Calculated properties

* Pd2MnSn (Fm-3m): GGA-PBE net magnetisation 4.19 μB per formula unit
* CdAl3SiN5 (P21): r2SCAN+rVV10 magnetic moment 0.00 μB per formula unit
* Ba2PVN4 (P4mm): WC (remark: another spin order may be lower) magnetic moment 0.82 μB per formula unit
* PuOsB2 (Pnma): r²SCAN total magnetic moment 4.21 μB per formula unit
* YSc2 (Cm): r²SCAN magnetic moment per formula unit 2.0 μB
* L12 MnNi3: DFT-LDA net magnetic moment 4.91 μB/formula unit
* W3ReB4 (Pmm2): r²SCAN net moment per formula unit 0.00 μB
* Ba2GdMoO6 (C2/m): r2SCAN+U magnetic moment 0.00 μB per formula unit
* thortveitite-type Mn2P2O7: B3LYP (remark: in its own antiferromagnetic order) magnetic moment per formula unit 0.00 μB
* Ca3PN (Pnma): GGA-PBE magnetic moment per formula unit 0.00 μB
* SrCuCl4 (I4/mcm): r²SCAN (remark: another spin order may be lower) net moment 1.00 μB/formula unit
* MgPt3Ga3 (Ia-3d): r²SCAN total spin moment 0.00 μB/formula unit